First-principles data

r2SCAN+rVV10 gives Ba₄TeSeS₂ (P2/m) a gap slope with pressure of -51.3 meV/GPa, a calculated gap slope with log volume of 2.09 eV, a calculated least direct gap slope with log volume of 2.10 eV and a hydrostatic bulk modulus of 40.7 GPa.

r2SCAN+U and HSE06 gives MgZn₂Ti₃O₈ (C2/m) an electronic permittivity of 5.28, an ionic permittivity of 23.3, a refractive index of 2.30, a birefringence of 0.588, a reflectance below the gap of 0.155 and an electronic polarisability of 21.4 Å³ per formula unit.

r²SCAN predicts that cadmium silicon diphosphide (CdSiP₂) (I4̄2d) has a strongest infrared line of 478 cm-1, a strongest infrared line's intensity of 722 km/mol, a total infrared intensity of 1592 km/mol and a highest polar longitudinal frequency of 503 cm-1.

r2SCAN+U predicts that CaMn₂O₄ (Pbcm) (300 K) has a lattice thermal conductivity of 6.0 W/(m K), an isotopically pure lattice thermal conductivity of 6.0 W/(m K), a lattice thermal conductivity in 100 nm grains of 4.4 W/(m K), a lattice thermal diffusivity of 2.0 mm²/s, an isochoric heat capacity of 2.93 MJ/(m³ K) and a heat capacity weighted anharmonic linewidth percent of frequency of 1.9.